Simulation summary

Calculations on silver selenide (Pnma) with DFT (r2SCAN) yield an average phonon frequency of the Ag atoms of 78 cm-1 and an average phonon frequency of the Se atoms of 113 cm-1.
With DFT (r2SCAN), we obtain for tungsten digermanide (I4/mmm) (uniaxially strained by -0.5% along [110]) an avg. transverse strain ε_T of 0.073 %.
Calculations on NpEuO4 (R-3m) with r2SCAN+U yield a minimum neptunium–oxygen bond distance d_min of 2.10 Å and a minimum europium–oxygen bond distance d_min of 2.38 Å.
With DFT (r2SCAN), we obtain for Al8PtCoMo2 (R3) (-4.5% (10-10) biaxial strain) a cell parameter along the c axis of 24.34 Å, a theoretical density of 6.577 g/cc, an average nearest-neighbour interatomic distance of 2.518 Å, a minimum first-shell coordination distance d_min of Al of 2.427 Å, a longest center-to-vertex distance in the Al coordination polyhedron of 3.078 Å and an ε_zz (z normal to the (10-10) plane) of 4.548 %.
With r2SCAN+rVV10, we obtain for Ama2 Sr2SnS4(010) on Fd-3m C(110) a shortest nearest-neighbor distance across the interface of 1.90 Å.
With DFT (r2SCAN), we obtain for SnAl2ZnN4 (I-4) a frequency of the lowest Γ-point optical mode (negative values denote imaginary frequencies) of 173.6 cm-1.
With DFT (r2SCAN), we obtain for NaKS (Pnma) a √⟨u_a²⟩ of K at 298 K of 0.138 Å, a √⟨u_b²⟩ of K at 298 K of 0.140 Å, a square root of the c-axis mean-square displacement (MSD) of K at 298 K of 0.150 Å, a √⟨u_a²⟩ of Na at 298 K of 0.139 Å, a √⟨u_b²⟩ of Na at 298 K of 0.130 Å and a square root of the c-axis mean-square displacement (MSD) of Na at 298 K of 0.134 Å.
With r2SCAN+U, we obtain for In2Nb6VCl18 (R-3) a calculated bandgap of 0.80 eV.
Calculations on a neutral lithium interstitial defect (Li_i) in WRaF6 (R-3m) (24-atom supercell, elemental reference states) with PET-MAD-S 1.6 (machine-learned potential) yield an E_form of -0.75 eV.
With DFT (r2SCAN), we obtain for AuTaTi (P4/nmm) a C_abs/V of a small sphere in water (400–700 nm) of 12 μm²/μm³ and a C_abs/V of a small sphere in water (700–1350 nm) of 4.8 μm²/μm³.
With PET-OMAD-S (machine-learned potential), we obtain for Ga2CdSc3 (P4/mmm) (remark: without LO-TO splitting) an ω_max(Γ) of 222 cm-1.
Calculations on amorphous Hf55Sc45 oxide with r2SCAN+rVV10 (remark: a learned potential made the glass) yield a harmonic phonon specific heat at 100 K of 0.138 J g⁻¹ K⁻¹, a harmonic phonon specific heat at 150 K of 0.216 J g⁻¹ K⁻¹, a harmonic phonon specific heat at 200 K of 0.278 J g⁻¹ K⁻¹, a harmonic phonon specific heat at 250 K of 0.324 J g⁻¹ K⁻¹, a harmonic phonon specific heat at 300 K of 0.357 J g⁻¹ K⁻¹ and a harmonic phonon specific heat at 400 K of 0.398 J g⁻¹ K⁻¹.